DFT results

crystal	space group	case	functional	remark	result
double perovskite Ba$_2$DySbO$_6$	-	N substituting for O (N$_\text{O}$)	r2SCAN with HSE06 band edges	-	zero-phonon line (ZPL) for electron capture at q = 0 3.40 eV; relaxation energy for electron capture in charge state 0 1.10 eV; ⟨ħω⟩ (e⁻ capture, initial q = 0) 49 meV; lower bound on the electron–phonon coupling strength (Huang–Rhys S) for electron capture at defect charge 0 22.3; luminescence band maximum for radiative capture of an electron by the defect with charge 0 2.31 eV
LaCuOS	P4/nmm	La on the Cu site (La$_\text{Cu}$)	r2SCAN with HSE06 band edges	further charges may be stable	zero-phonon line for hole capture in charge state +1 1.71 eV; reorganisation energy λ for hole capture by a centre of charge +1 0.51 eV; avg. phonon energy (h⁺ capture at q = +1) 25 meV; Huang–Rhys factor (lower bound) for hole capture in the +1 charge state 20.6; classical nonradiative hole-trapping barrier (defect charge +1 before capture) 0.70 eV; PL band maximum ħω_max for radiative capture of a VBM hole in charge state +1 1.20 eV
Mg2HgZnSe4	I-42m	Mg vacancy	r2SCAN+rVV10 with HSE06 band edges	-	zero-phonon line (ZPL) for electron capture at q = +2 1.13 eV; relaxation energy for electron capture in charge state +2 0.77 eV; ⟨ħω⟩ (e⁻ capture, initial q = +2) 17 meV; lower bound on the electron–phonon coupling strength (Huang–Rhys S) for electron capture at defect charge +2 45.5; classical barrier for electron capture by multiphonon emission at a center of charge +2 0.04 eV
Sr$_3$In$_2$P$_4$	Pnnm	vanadium substituting for In	r2SCAN+rVV10 with HSE06 band edges	-	zero-phonon line (ZPL) for electron capture at q = +1 0.73 eV; relaxation energy for electron capture in charge state +1 0.36 eV; ⟨ħω⟩ (e⁻ capture, initial q = +1) 33 meV; lower bound on the electron–phonon coupling strength (Huang–Rhys S) for electron capture at defect charge +1 10.7; classical barrier for electron capture by multiphonon emission at a center of charge +1 0.10 eV; luminescence band maximum for radiative capture of an electron by the defect with charge +1 0.38 eV
bixbyite In$_2$O$_3$	-	native O interstitial (O$_\text{i}$)	HSE06	-	zero-phonon line (ZPL) for electron capture at q = +1 1.65 eV; relaxation energy for electron capture in charge state +1 1.46 eV; ⟨ħω⟩ (e⁻ capture, initial q = +1) 96 meV; lower bound on the electron–phonon coupling strength (Huang–Rhys S) for electron capture at defect charge +1 15.1; classical barrier for electron capture by multiphonon emission at a center of charge +1 0.01 eV
CsHoZnTe$_3$	Cmcm	Mg substituting for Ho (Mg$_\text{Ho}$)	r2SCAN+rVV10 with HSE06 band edges	further charges may be stable	zero-phonon line (ZPL) for electron capture at q = 0 1.79 eV; relaxation energy for electron capture in charge state 0 0.78 eV; ⟨ħω⟩ (e⁻ capture, initial q = 0) 14 meV; lower bound on the electron–phonon coupling strength (Huang–Rhys S) for electron capture at defect charge 0 57.0; classical barrier for electron capture by multiphonon emission at a center of charge 0 0.32 eV; luminescence band maximum for radiative capture of an electron by the defect with charge 0 1.01 eV
BaV$_2$TeO$_8$	P2$_1$/c	Te on the Ba site (Te$_\text{Ba}$)	r2SCAN with HSE06 band edges	From another starting structure this defect rearranged the whole cell, so a lower form exists, its energies are upper limits, and its levels may be wrong	zero-phonon line for hole capture in charge state +1 2.04 eV; reorganisation energy λ for hole capture by a centre of charge +1 0.84 eV; avg. phonon energy (h⁺ capture at q = +1) 75 meV; Huang–Rhys factor (lower bound) for hole capture in the +1 charge state 11.3; classical nonradiative hole-trapping barrier (defect charge +1 before capture) 0.43 eV; PL band maximum ħω_max for radiative capture of a VBM hole in charge state +1 1.20 eV
CuGePS	R3m	Sb substituting for Ge (Sb$_\text{Ge}$)	r2SCAN with HSE06 band edges	-	zero-phonon line for hole capture in charge state 0 0.40 eV; reorganisation energy λ for hole capture by a centre of charge 0 0.15 eV; avg. phonon energy (h⁺ capture at q = 0) 36 meV; Huang–Rhys factor (lower bound) for hole capture in the 0 charge state 4.3; classical nonradiative hole-trapping barrier (defect charge 0 before capture) 0.10 eV; PL band maximum ħω_max for radiative capture of a VBM hole in charge state 0 0.25 eV